Computed values

formula & symmetry & functional & result \\
\hline
Cr-Ni-Pt compound Cr$_{2}$Ni$_{6}$Pt & C2/m & r2SCAN & mean Bader atomic volume of chromium 9.6 Å3; mean Bader atomic volume of nickel 11.2 Å3; mean Bader atomic volume of platinum 17.3 Å3 \\
Zr2GaSi & P21/m & r2SCAN & mean Bader atomic volume of zirconium 15.7 Å3; mean Bader atomic volume of gallium 20.4 Å3; mean Bader atomic volume of silicon 21.9 Å3 \\
C17H17I2N2P & P-1 & r2SCAN+rVV10 & mean Bader atomic volume of carbon 11.1 Å3; mean Bader atomic volume of hydrogen 6.7 Å3; mean Bader atomic volume of phosphorus 16.5 Å3; mean Bader atomic volume of nitrogen 11.1 Å3; mean Bader atomic volume of iodine 47.6 Å3 \\
Li$_{6}$IrO$_{6}$ (lithium iridium oxide) & R$\bar{3}$ & r2SCAN & mean Bader atomic volume of lithium 3.1 Å3; mean Bader atomic volume of iridium 10.5 Å3; mean Bader atomic volume of oxygen 15.2 Å3 \\
Yb-Mg-Sn compound YbMgSn & P$\bar{6}$2m & r2SCAN & mean Bader atomic volume of ytterbium 19.4 Å3; mean Bader atomic volume of magnesium 8.5 Å3; mean Bader atomic volume of tin 49.6 Å3 \\
MgFeTeO6 & P312 & r2SCAN+U & mean Bader atomic volume of magnesium 5.1 Å3; mean Bader atomic volume of iron 6.8 Å3; mean Bader atomic volume of tellurium 8.4 Å3; mean Bader atomic volume of oxygen 13.1 Å3 \\
Cs$_{3}$Ag$_{2}$PdF$_{9}$ (cesium silver palladium fluoride) & P$\bar{3}$m1 & r2SCAN & mean Bader atomic volume of cesium 31.2 Å3; mean Bader atomic volume of silver 16.5 Å3; mean Bader atomic volume of palladium 11.6 Å3; mean Bader atomic volume of fluorine 13.7 Å3 \\
Sr2SnSe2S2 & P21/m & r2SCAN+rVV10 & mean Bader atomic volume of strontium 19.5 Å3; mean Bader atomic volume of tin 18.1 Å3; mean Bader atomic volume of selenium 38.0 Å3; mean Bader atomic volume of sulfur 30.6 Å3 \\
C$_{8}$H$_{20}$N$_{2}$NiO$_{6}$ & P2$_{1}$/c & r2SCAN+rVV10 & mean Bader atomic volume of nitrogen 12.5 Å3; mean Bader atomic volume of hydrogen 5.2 Å3; mean Bader atomic volume of nickel 9.1 Å3; mean Bader atomic volume of carbon 7.6 Å3; mean Bader atomic volume of oxygen 15.6 Å3 \\
ICl$_{5}$ & Pm & r2SCAN+rVV10 & mean Bader atomic volume of iodine 27.5 Å3; mean Bader atomic volume of chlorine 30.9 Å3 \\
SrMn2Si2 & I4/mmm & r2SCAN & mean Bader atomic volume of strontium 17.7 Å3; mean Bader atomic volume of manganese 15.0 Å3; mean Bader atomic volume of silicon 23.7 Å3 \\
C$_{11}$H$_{9}$FN$_{2}$O$_{5}$ & P$\bar{1}$ & r2SCAN+rVV10 & mean Bader atomic volume of carbon 8.5 Å3; mean Bader atomic volume of hydrogen 4.5 Å3; mean Bader atomic volume of oxygen 16.8 Å3; mean Bader atomic volume of nitrogen 13.0 Å3; mean Bader atomic volume of fluorine 15.9 Å3 \\
Li$_{3}$NpSb$_{2}$Se$_{6}$ & C2/m & r2SCAN & mean Bader atomic volume of lithium 4.1 Å3; mean Bader atomic volume of neptunium 22.0 Å3; mean Bader atomic volume of antimony 21.9 Å3; mean Bader atomic volume of selenium 34.7 Å3 \\
TaNiP$_{2}$ (tantalum nickel phosphide) & Pnma & r2SCAN & mean Bader atomic volume of tantalum 12.5 Å3; mean Bader atomic volume of nickel 10.5 Å3; mean Bader atomic volume of phosphorus 15.8 Å3 \\
Mg3Si2As4 & C2/c & r2SCAN & mean Bader atomic volume of magnesium 6.8 Å3; mean Bader atomic volume of silicon 13.1 Å3; mean Bader atomic volume of arsenic 34.4 Å3 \\
Y-Zr-Pt compound YZrPt & Pnma & r2SCAN & mean Bader atomic volume of yttrium 16.7 Å3; mean Bader atomic volume of zirconium 16.4 Å3; mean Bader atomic volume of platinum 35.6 Å3 \\
Sr-Au-Ga compound Sr$_{2}$AuGa$_{5}$ & Cmcm & r2SCAN & mean Bader atomic volume of strontium 18.9 Å3; mean Bader atomic volume of gold 32.3 Å3; mean Bader atomic volume of gallium 21.5 Å3 \\
NaRa4CuO4(CO3)2 & I-42m & r2SCAN & mean Bader atomic volume of sodium 7.4 Å3; mean Bader atomic volume of radium 26.9 Å3; mean Bader atomic volume of copper 11.8 Å3; mean Bader atomic volume of carbon 3.0 Å3; mean Bader atomic volume of oxygen 14.6 Å3 \\
CuZnTe$_{2}$ (copper zinc telluride) & R3m & r2SCAN+rVV10 & mean Bader atomic volume of copper 16.6 Å3; mean Bader atomic volume of zinc 16.5 Å3; mean Bader atomic volume of tellurium 35.8 Å3 \\
Ca-La-Pt-Au compound CaLaPtAu & F$\bar{4}$3m & r2SCAN & mean Bader atomic volume of calcium 13.5 Å3; mean Bader atomic volume of lanthanum 21.3 Å3; mean Bader atomic volume of platinum 31.3 Å3; mean Bader atomic volume of gold 29.5 Å3 \\
La-Co-In compound La$_{6}$CoIn$_{2}$ & C2/m & r2SCAN & mean Bader atomic volume of lanthanum 28.8 Å3; mean Bader atomic volume of cobalt 20.4 Å3; mean Bader atomic volume of indium 46.6 Å3 \\
Cr-Mn-Pt compound CrMn$_{2}$Pt$_{9}$ & P4/mmm & r2SCAN & mean Bader atomic volume of chromium 9.3 Å3; mean Bader atomic volume of manganese 9.6 Å3; mean Bader atomic volume of platinum 16.7 Å3 \\
Y$_{8}$AgGe$_{3}$Te$_{4}$ & R$\bar{3}$m & r2SCAN+rVV10 & mean Bader atomic volume of yttrium 16.8 Å3; mean Bader atomic volume of silver 34.5 Å3; mean Bader atomic volume of germanium 35.9 Å3; mean Bader atomic volume of tellurium 40.5 Å3 \\
Ca-Ag-Sn compound CaAg$_{9}$Sn$_{2}$ & R$\bar{3}$m & r2SCAN & mean Bader atomic volume of calcium 15.4 Å3; mean Bader atomic volume of silver 19.8 Å3; mean Bader atomic volume of tin 25.8 Å3 \\